First-principles data

Ti3Mo2Cu (space group P4/mmm)
functional: PET-OMat-S (machine-learned potential)
elastic constant C11: 200.3 GPa
elastic constant C12: 132.3 GPa
elastic constant C13: 103.8 GPa
elastic constant C33: 209.8 GPa
elastic constant C44: -0.13 GPa

CrOCl (space group Pmmn)
functional: PBE+U
remark: from a calculation that gave no moduli
elastic constant C11: 144 GPa
elastic constant C12: 24.5 GPa
elastic constant C13: 1.1 GPa
elastic constant C33: 2.7 GPa
elastic constant C44: 0.6 GPa
elastic constant C66: 47.8 GPa

rock-salt yttrium antimonide
functional: vdW-DF3-opt2
elastic constant C11: 167 GPa

rhombohedral intermetallic Pd$_{6}$In (space group R$\bar{3}$)
functional: PET-OMat-S (machine-learned potential)
elastic constant C11: 238.6 GPa
elastic constant C12: 129.9 GPa
elastic constant C13: 89.89 GPa
elastic constant C33: 223.9 GPa
elastic constant C44: 23.25 GPa

rhombohedral indium gold antimonide InAu$_{2}$Sb (space group R$\bar{3}$m)
functional: PET-OMat-S (machine-learned potential)
remark: doubtful: it relaxed to a cell whose proportions differ from the given one's by over 8%
elastic constant C11: 75.61 GPa
elastic constant C12: 53.01 GPa
elastic constant C13: 57.48 GPa
elastic constant C33: 65.00 GPa
elastic constant C44: 21.42 GPa

cubic yttrium arsenide Y$_{3}$As$_{4}$ (space group I$\bar{4}$3d)
functional: PET-OMat-S (machine-learned potential)
elastic constant C11: 55.97 GPa
elastic constant C12: 92.80 GPa
elastic constant C44: -173.2 GPa

trigonal Ag$_{2}$Se (silver(I) selenide) (space group P$\bar{3}$m1)
functional: MACE-MPA-0 (machine-learned potential)
elastic constant C11: 95.36 GPa
elastic constant C12: 45.09 GPa
elastic constant C13: 41.85 GPa
elastic constant C33: 56.36 GPa
elastic constant C44: 12.80 GPa

trigonal Al$_{2}$As$_{2}$InN (space group P3m1)
functional: PET-OMAD-S (machine-learned potential)
elastic constant C11: 80.38 GPa
elastic constant C12: 81.54 GPa
elastic constant C13: 51.31 GPa
elastic constant C33: 178.4 GPa
elastic constant C44: 28.10 GPa